Calculations on Y3BS2 [Fddd, orthorhombic] with DFT-r2SCAN yield a colour CIELAB (L*) of 60, a colour CIELAB (a*) of 7, a colour CIELAB (b*) of 5 and a colour CIELAB (C*) of 8.
With DFT-r2SCAN, we obtain for La2GaGe [P21/m, monoclinic] a resistivity times mean free path along worst axis of 194 ×10⁻¹⁶ Ω m².
With r²SCAN+U, we obtain for CoBPO4(OH)2 [P3121] a log moment slope with log volume of -0.01 and a hydrostatic bulk modulus of 101 GPa.
With MS-PBEl, we obtain for Hf2Te [C2/m, monoclinic] a density of states within about 0.4 eV of the Fermi level of 0.720 states/eV per atom.